DFT results

Within r2SCAN meta-GGA, NdOF (Pnma) (T = 300 K) is found to have a κL along a in a single 100 nm grain of 1.7 W/(m·K), a b-axis lattice thermal conductivity of a single 100 nm grain of 2.2 W/(m·K) and a grain-interior phonon thermal conductivity parallel to c at 100 nm grain size of 1.9 W/(m·K).
Within r2SCAN meta-GGA, Nd2Cu2O5 (Pbam) (T = 300 K) is found to have a κL along a in a single 100 nm grain of 1.9 W/(m·K), a b-axis lattice thermal conductivity of a single 100 nm grain of 1.8 W/(m·K) and a grain-interior phonon thermal conductivity parallel to c at 100 nm grain size of 3.2 W/(m·K).
Within r2SCAN meta-GGA, La2Cu2O5 (C2/m) (T = 300 K) is found to have a κL along a in a single 100 nm grain of 3.0 W/(m·K), a b-axis lattice thermal conductivity of a single 100 nm grain of 4.5 W/(m·K) and a grain-interior phonon thermal conductivity parallel to c at 100 nm grain size of 3.2 W/(m·K).
Within r2SCAN meta-GGA, Y3ONSe2 (C2/m) (T = 600 K) is found to have a κL along a in a single 100 nm grain of 1.5 W/(m·K), a b-axis lattice thermal conductivity of a single 100 nm grain of 2.7 W/(m·K) and a grain-interior phonon thermal conductivity parallel to c at 100 nm grain size of 1.4 W/(m·K).
perite PbBiO2Cl (T = 300 K) was studied in r2SCAN meta-GGA, where its κL along a in a single 100 nm grain equals 3.0 W/(m·K), its b-axis lattice thermal conductivity of a single 100 nm grain equals 0.67 W/(m·K) and its grain-interior phonon thermal conductivity parallel to c at 100 nm grain size equals 3.2 W/(m·K).
SrGe2O5 (Cmce) (T = 300 K) was studied in r2SCAN meta-GGA, where its κL along a in a single 100 nm grain equals 4.0 W/(m·K), its b-axis lattice thermal conductivity of a single 100 nm grain equals 2.2 W/(m·K) and its grain-interior phonon thermal conductivity parallel to c at 100 nm grain size equals 1.4 W/(m·K).
Ba4ZrSe6 (R-3c) (T = 600 K) was studied in r2SCAN+rVV10, where its κL along a in a single 100 nm grain equals 0.58 W/(m·K), its b-axis lattice thermal conductivity of a single 100 nm grain equals 0.58 W/(m·K) and its grain-interior phonon thermal conductivity parallel to c at 100 nm grain size equals 0.75 W/(m·K).
CaGeSiO5 (C2/c) (T = 600 K) was studied in r2SCAN meta-GGA, where its κL along a in a single 100 nm grain equals 3.0 W/(m·K), its b-axis lattice thermal conductivity of a single 100 nm grain equals 3.5 W/(m·K) and its grain-interior phonon thermal conductivity parallel to c at 100 nm grain size equals 3.0 W/(m·K).